Simulation summary

PBEsol predicts that Ta5Cr (C2/m) (+2% uniaxial strain along [001], other dimensions held) (remark: without LO-TO splitting) has a highest phonon wavenumber at q = 0 (without LO–TO splitting) of 219 cm-1.

HSE06 gives Ag2F8Ti (#164) a calculated bandgap energy of 2.71 eV.

r²SCAN predicts that GaIr2Mg3 (#227) has a V/N of 16.8 Å3/atom.

r²SCAN predicts that Sm2MgGe2 (P4/mbm) has a minimum Ge–Ge interatomic distance of 2.52 angstrom, a distance between the nearest magnesium and germanium atoms of 2.94 angstrom and a distance between the nearest samarium and germanium atoms of 3.01 angstrom.

r²SCAN gives MnS4SrY (#2) a relative change in magnetic moment per unit volumetric strain, (dM/M)/(dV/V) of 0.16 and a bulk modulus B of 41.2 GPa.

r²SCAN predicts that Ag3CaGe2 (#71) has a Vzz(Ca) of -0.97 ×10²¹ V/m², an EFG asymmetry parameter η at the Ca site of 0.60, an absolute value of eQV_zz/h at the calcium nucleus of 0.953 MHz and a highest Ca NQR frequency of 0.196 MHz.

r²SCAN predicts that In (#142) has an imaginary part of the dielectric constant due to interband transitions at 3 eV of 4.6 and an imaginary part of the dielectric constant due to interband transitions at 5 eV of 1.4.

r²SCAN gives 2H-CuO2Y (#194) a B/G ratio of 3.52, a speed of sound (longitudinal) of 5.93 km s⁻¹, a shear wave velocity of 2.69 km s⁻¹, an average elastic wave velocity vm of 3.04 km s⁻¹, a Debye characteristic temperature of 364 K and a minimum phonon thermal conductivity of 1.0 W/(m K).

r²SCAN gives C3PTi4 (#166) a reflectance dip wavelength of 700 nm and a dip reflectivity R_dip of 45 %.

r²SCAN gives Mg4PdAu2 (R-3m) a ΔEf of -0.61 eV/atom.

r²SCAN gives the (101) surface of Sc2Rh4Pt2B (I4/mmm) (9.2 Å film) an average distance from each atom to its closest neighbor of 2.216 angstrom, an extent of the slab's atomic coordinates along the surface normal of 6.944 angstrom and a minimum interatomic distance of 2.038 angstrom.

r²SCAN predicts that AuN2SbTi4 (#187) has a spin polarisation P(EF) of 10 %.

r²SCAN predicts that Y4CoZn (C2/c) has an elastic shear modulus of 20.7 GPa, an elastic modulus of 54.5 GPa, a Poisson coefficient of 0.32, a volumetric mass density of 5.16 g/cm³, a bulk modulus B of 49.3 GPa and a universal anisotropy index A^U of 0.53.

HSE06 predicts that As on C's site next to a vacancy of C in C (Fd-3m) has a total spin moment for q = +1 of 2 μB, a total spin moment for q = 0 of 1 μB and a total spin moment for q = -1 of 0 μB.

PBEsol predicts that PdAg2GaF6 (P-1) (remark: doubtful: the average over energy may be far from the value at the Fermi level itself, and can even change the other way) has an electronic density of states near the Fermi level (within about 0.4 eV) of 0.281 states/eV per atom.

r²SCAN gives Hf2ZrC3 (P-3m1) a CIELAB lightness L* of 71, a CIE 1976 a* coordinate of 1, a CIELAB b* (+ yellow, − blue) of 4 and a chroma in the CIE L*a*b* colour space of 4.

HSE06 gives free holes in yttrium aluminum garnet (Al5O12Y3) a 600 K Seebeck coefficient when doped to 1e+18 carriers per cubic centimeter of 771 μV/K, a 600 K Seebeck coefficient when doped to 1e+19 carriers per cubic centimeter of 573 μV/K, a 600 K Seebeck coefficient when doped to 1e+20 carriers per cubic centimeter of 375 μV/K and a 600 K Seebeck coefficient when doped to 1e+21 carriers per cubic centimeter of 184 μV/K.

WC predicts that NaMg2AlSe4 (I-42m) has a calculated bandgap energy of 2.42 eV.

r²SCAN gives melt-quenched amorphous Zr0.73Si0.27 (remark: a learned potential made the glass) a gravimetric density of 5.981 g/cm³, a mean coordination number of 12.007, an average bond length of 3.098 angstrom and an energy of formation ΔEf of -0.440 eV/atom.

r²SCAN gives Cu2SeTe2Zr (#12) an imaginary part of the dielectric constant due to interband transitions at 0.5 eV of 4.8, an imaginary part of the dielectric constant due to interband transitions at 0.75 eV of 2.9, an imaginary part of the dielectric constant due to interband transitions at 1 eV of 4.2, an imaginary part of the dielectric constant due to interband transitions at 1.25 eV of 5.7, an imaginary part of the dielectric constant due to interband transitions at 1.5 eV of 5.2 and an imaginary part of the dielectric constant due to interband transitions at 2 eV of 7.8.

r²SCAN gives CuSiTi (#189) a V/N of 13.7 Å3/atom.

HSE06 with spin–orbit coupling predicts that holes in KHC3O2 (P21/c) (remark: The holes are so heavy that they may hop rather than move in bands, which the calculation assumes) has a peak thermoelectric power factor per relaxation time at room temperature of 4.5 ×10¹⁰ W/(m K² s), a peak thermoelectric power factor per relaxation time at 600 K of 3.5 ×10¹⁰ W/(m K² s) and a peak thermoelectric power factor per relaxation time at 900 K of 2.6 ×10¹⁰ W/(m K² s).

r²SCAN gives Mo3Nb4Ti2 (#164) a product of resistivity and electron mean free path along the least favourable axis of 8.69 ×10⁻¹⁶ Ω m².

r²SCAN predicts that the AsCu2 (001) surface (#129) (Cu-terminated, with As beneath) has a mean of the two principal surface stresses (tension positive) of 2.9 N/m.

r²SCAN gives AmCl4Li (#88) a net spin moment of 1.00 μ_B/atom.

r²SCAN gives Bi3B6O14 (P1) an effective mass of electrons of 2.40 m_e.

LDA gives ClF6Li (#148) (remark: doubtful: it relaxed to a cell whose proportions differ from the given one's by over 8%) a V/N of 11.7 Å3/atom.

mBEEF gives CdCl6Ge (#148) a ΔEf of -0.96 eV/atom.

r2SCAN+rVV10 gives C10H7ClN4O7 (#2) a Vzz(Cl) of 38.9 ×10²¹ V/m², an EFG asymmetry parameter η at the Cl site of 0.20, an absolute value of eQV_zz/h at the chlorine nucleus of 76.9 MHz and a highest Cl NQR frequency of 38.7 MHz.

PET-OMat-S (machine-learned potential) gives Al4Ga2NiY (#166) (remark: without LO-TO splitting) a highest phonon wavenumber at q = 0 (without LO–TO splitting) of 283 cm-1.

HSE06 predicts that a copper-on-tin substitution (Cu_Sn) in ordered chalcopyrite P2SnZn (substituted fraction x = 1/8) (remark: doubtful: it includes the strain energy of another functional's geometry) has a substitution energy E_sub of 2.84 eV.

r²SCAN gives F4MgZn (#30) a static dielectric constant of 6.6.